At the r2SCAN level, the titanium vanadium indium carbide TiVInC (space group P3̄m1, #164) shows a D_calc of 6.62 g cm⁻³, a ΔE vs. competing phases of 5 meV atom⁻¹, an energy of cohesion of 5.44 eV atom⁻¹ and a DOS(EF) of 0.51 per eV per atom.

According to r2SCAN, the Ca-Pd-In-Sn compound CaPd₄InSn₂ (space group R3̄m, #166) has a width of the hyperbolic region of 0.00 eV and an avg. Im ε_inter for λ from 800 to 2500 nm of 21.

At the HSE06 level, the In-Zr-Cu compound InZrCu₄ (space group F4̄3m, #216) shows a calculated band gap of 0.00 eV.

At the r²SCAN+rVV10 with HSE06 band edges level, InAs(111)A (F4̄3m) on top of Cs₂O(0001) (R3̄m) shows a valence-band offset (film minus the substrate) of -0.39 eV and a conduction-band offset (film minus the substrate) of -2.36 eV.

At the r2SCAN level, half-Heusler MgPtSb shows a lowest of the three principal plasma energies of 6.26 eV, a second-highest principal plasma energy divided by the highest of 1, a total solar absorptance of a smooth, flat surface of 40 %, a visible light transmittance of a film 10 nm thick of 73 %, a localised surface plasmon Q factor (−ε1/ε2) for 633 nm light of 1.02 and a reflectance (633 nm) of 54 %.

At the r2SCAN level, the ytterbium copper tungsten oxide YbCuW₂O₈ (space group P2/c, #13) (evaluated at temperature T = 600 K) shows a frequency at 50% cumulative lattice thermal conductivity of 50 1/cm and a frequency at 90% cumulative lattice thermal conductivity of 290 1/cm.

At the HSE06 with spin–orbit coupling level, Ga2SiSe (space group I-42d) shows a 900 K intrinsic carrier concentration of 2.6e+15 per cm³.

At the r2SCAN level, the La-Mg-Ga compound La₂MgGa₇ (space group P4̄m2, #115) shows a Re εr at 633 nm wavelength of 0.22 and an imaginary permittivity ε″ at 633 nm of 28.

According to r2SCAN, hcp Mg (space group P63/mmc) has a Drude plasma energy of 7.4 eV, a ⟨v_F²⟩^(1/2) of 1.12 ×10⁶ m/s, an electron–phonon coupling-weighted log-average phonon energy ħω_log of 21 meV, a ħω̄_2 of 24 meV, a product λ⟨ω²⟩ of electron-phonon coupling strength and mean-square phonon energy of 130 meV² and a λ-weighted median phonon energy of 25 meV.

According to PBEsol, LaPd4Al3 (space group R-3m) has a mean atomic volume of 17.3 A^3/atom.

According to PBEsol, the calcium nickel nitride CaNiN (space group P4₂/mmc, #131) has an Allen–Dynes logarithmic average frequency of 31.4 meV and a product λ⟨ω²⟩ of EPC constant and mean square phonon frequency of 151 meV².

According to r2SCAN, the francium copper scandium fluoride FrCuScF₆ (space group Imma, #74) has a magnetic moment per atom of 0.00 μB per atom.

At the r2SCAN level, TiWCr4 (space group F-43m) shows a bulk modulus of 256 GPa.

At the r²SCAN+rVV10 shifted to the HSE06 gap level, C₁₉H₁₇ClO (space group P2₁, #4) shows a refractive index n (λ → ∞) of 1.82, a high-frequency dielectric constant of 3.30, a n at 589 nm of 1.88, a double refraction at long wavelengths of 0.104, a birefringence (λ = 589 nm) of 0.129 and a constringence of 17.

At the HSE06 level, Y₂As₄O₉ (space group P1̄, #2) shows a calculated Eg (direct) of 4.48 eV and a calculated fundamental gap including spin–orbit effects of 4.38 eV.

According to r²SCAN+rVV10, KCuTeSe₃ (space group P2₁/m, #11) has a principal component of the electric field gradient at the potassium site of -1.09 ×10²¹ V/m², an EFG asymmetry parameter η at the K site of 0.56, a K quadrupolar coupling constant CQ (absolute value) of 1.58 MHz, a K NQR frequency ν_NQR (highest line) of 0.833 MHz, a principal component of the electric field gradient at the copper site of -2.28 ×10²¹ V/m² and an EFG asymmetry parameter η at the Cu site of 0.24.

According to r2SCAN, ZrMn6GaSn5 (space group P-6m2) has a mean atomic volume of 18.1 A^3/atom.

At the r²SCAN+rVV10 level, Ni(111) on a spinel-type ZnAl₂O₄(001) substrate shows an interfacial distance of 1.58 Å.

At the MGGAC level, the magnesium yttrium fluoride MgY₂F₈ (space group C2/m, #12) (+3% uniaxial deformation along [010]) shows a calculated band gap of 8.47 eV.

At the r2SCAN level, the Y-Cu-Zn compound Y₂Cu₅Zn₅ (space group Pmmm, #47) shows a Re εr at 633 nm wavelength of -11 and an imaginary permittivity ε″ at 633 nm of 8.2.

At the r²SCAN+rVV10 level, C₁₀H₆O₄ (space group Fdd2, #43) shows a convex hull distance ΔE_hull of 351 meV atom⁻¹, an energy of cohesion of 5.36 eV atom⁻¹ and a D_calc of 1.63 g cm⁻³.

According to r2SCAN, the Sr-Ag-In compound Sr₂Ag₄In₅ (space group Immm, #71) has a width of the hyperbolic region of 0.00 eV and an avg. Im ε_inter for λ from 800 to 2500 nm of 43.

At the r2SCAN level, the (101̄0) surface plane of magnesium platinum silicide Mg₂PtSi (space group P6₃/mmc, #194) (terminated by a half-occupied layer of Si over Mg₂Pt) shows a shift of the outer Si atoms toward the vacuum, relative to the slab midplane of -0.22 Å.

At the r²SCAN+rVV10 level, La₄As₃Se (space group P2/c, #13) shows a mean Bader basin volume V_Bader of La of 23.1 Å^3, a mean Bader basin volume V_Bader of As of 35.4 Å^3 and a mean Bader basin volume V_Bader of Se of 34.1 Å^3.

According to r2SCAN, the La-Ru-Rh-Au compound La₆Ru₂RhAu (space group R3, #146) has a plasma frequency ωp of 2.26 eV, a √⟨v_F²⟩ of 3.36 ×10⁵ m/s, a ρ·λ of 34.0 ×10⁻¹⁶ Ω m², a lowest plasma frequency ωp of 2.13 eV, a maximum plasma energy ħω_p of 2.50 eV and a best-axis ρλ of 28.3 ×10⁻¹⁶ Ω m².

According to PBEsol, the Mo-Ru-Ni compound Mo₂RuNi (space group P4/mmm, #123) has a density of states within about 0.2 eV of the Fermi energy of 0.621 states/eV per atom, an average Fermi velocity of 4.994 10⁵ m/s, a GH of 132.5 GPa, an E_VRH of 344.4 GPa, an elastic tensor component C11 of 381.0 GPa and an elastic tensor component C12 of 261.6 GPa.

At the r²SCAN+rVV10 with HSE06 band edges level, ZnSe(110) (F4̄3m) on top of AgGaS₂(101) (I4̄2d) shows a valence-band offset (film minus the substrate) of 0.230 eV and a conduction-band offset (film minus the substrate) of 0.300 eV.

At the r²SCAN+U level, CaLaFeSnO6 (space group Pc) shows an elastic stiffness constant C44 of 97.2 GPa, an elastic stiffness constant C55 of 83.9 GPa, an elastic stiffness constant C66 of 75.5 GPa, an elastic stiffness constant C15 of 1.9 GPa, an elastic stiffness constant C25 of 3.1 GPa and an elastic stiffness constant C35 of -4.2 GPa.

At the HSE06 level, a Ga monovacancy paired with Be replacing Ga in CuAu-I ordered InGaAs₂ (ordered mixed crystal) (remark: Be_Ga–v_Ga(-1) can rearrange into a lower defect; Be_Ga–v_Ga can rearrange into a lower defect) shows a double acceptor level (1−/2−) above Ev of 0.24 eV and a double acceptor level (1−/2−) below Ec of 0.39 eV.

At the r2SCAN level, the lanthanum silver silicide LaAg₂Si₂ (space group I4/mmm, #139) shows a 298 K rms displacement ⟨u_c²⟩^(1/2) of lanthanum atoms of 0.082 Å, an rms vibrational amplitude of lanthanum in a direction perpendicular to c at 298 K of 0.074 Å, a 298 K rms displacement ⟨u_c²⟩^(1/2) of silver atoms of 0.092 Å, an rms vibrational amplitude of silver in a direction perpendicular to c at 298 K of 0.094 Å, a 298 K rms displacement ⟨u_c²⟩^(1/2) of silicon atoms of 0.077 Å and an rms vibrational amplitude of silicon in a direction perpendicular to c at 298 K of 0.084 Å.

According to r2SCAN, the Mg-Co-Al compound MgCoAl₃ (space group Pnma, #62) has a mean Bader basin volume V_Bader of Mg of 7.3 Å^3, a mean Bader basin volume V_Bader of Co of 32.3 Å^3 and a mean Bader basin volume V_Bader of Al of 13.6 Å^3.

According to r2SCAN, the yttrium scandium carbide Y₁₂ScC₇ (space group R3̄, #148) has a magnetic moment per atom of 0.07 μB per atom.